Formula & Symmetry & Functional & Cell volume (64 atoms) [Å³] \\
\hline
OsW4Te11O48 & P-1 & r²SCANh & 747.5 \\